We ran DFT-r2SCAN on Hg2S2O7 (space group C2, monoclinic) and found that its crystal density is 4.26 g/cm3 and its cohesive energy (E_coh) is 3.51 eV per atom.

We ran r2SCAN+rVV10 on PtSr6Sb2 (space group P-62m, hexagonal) and found that its crystal density is 5.12 g/cm3.

When CaCr2O4 (space group C2/m) is calculated with r2SCAN+U, the crystal density is 4.23 g/cm3 and the formation energy ΔE_cp relative to the most competing phases is 19 meV per atom. When CaCr2O4 (phase not stated) is measured, the density is 4.8 g/cm³ (pycnometry).

When a random alloy of (Mn0.75Ca0.25)2SiO4 (space group Pnma, orthorhombic) is calculated with r2SCAN+U, the crystal density is 3.81 g/cm3.

We ran r2SCAN+rVV10 on Ni3KS3 (space group P6_3/m, hexagonal) and found that its crystal density is 4.15 g/cm3, its formation energy ΔE_cp relative to the most competing phases is 17 meV per atom, its cohesive energy (E_coh) is 4.25 eV per atom and its D(E_F) is 0.09 per eV per atom.

We ran DFT-r2SCAN on CsCl-type MgLa and found that its crystal density is 4.30 g/cm3, its formation energy ΔE_cp relative to the most competing phases is -6 meV per atom and its cohesive energy (E_coh) is 2.95 eV per atom.

When Ti11PdO24 (space group P2, monoclinic) is calculated with r2SCAN+U, the crystal density is 4.56 g/cm3 and the formation energy ΔE_cp relative to the most competing phases is 15 meV per atom.

When ordered Mg0.25Cd0.75Te (space group P-43m, cubic) is calculated with r2SCAN+rVV10, the crystal density is 5.28 g/cm3, the formation energy ΔE_cp relative to the most competing phases is 2 meV per atom and the cohesive energy (E_coh) is 2.62 eV per atom.